Calculated properties

compound, space group, case, theory, remark, result
NbRuRhGa, I-4m2, -, r2SCAN, -, interband ε2 (0.5 eV) 8.1; interband ε2 (0.75 eV) 11; interband ε2 (1 eV) 13; interband ε2 (1.25 eV) 15; interband ε2 (1.5 eV) 20; interband ε2 (2 eV) 25
LaSi3As5, Cmcm, -, r2SCAN+rVV10, -, formation energy -0.4 eV/atom
RbNi(CN)2Br, I4/mmm, -, r2SCAN, has imaginary modes, most imaginary phonon frequency -18 cm-1; highest phonon frequency 2233 cm-1
FeSi-type ruthenium monosilicide, -, +0.75% biaxial strain in the (111) plane, r2SCAN, -, "energy relative to the unstrained cell 2.109 meV/atom; mean in-plane stress, positive in tension 3.430 GPa"
HfF4, P42/m, -, r2SCAN, -, static dielectric constant 10
HfTiN2, R-3m, -, PBEsol, -, volume 10 Å³/atom
trimolybdenum silicide contact to Ga2AsSb (001), -, -, r2SCAN, -, interface energy 1.34 J/m²
LiBeP, P4/nmm, electrons, HSE06 with spin–orbit coupling, -, "highest power factor over relaxation time (with a coefficient of at least 100 microvolt per K, 300 K) 3.5 ×10¹⁰ W/(m K² s)"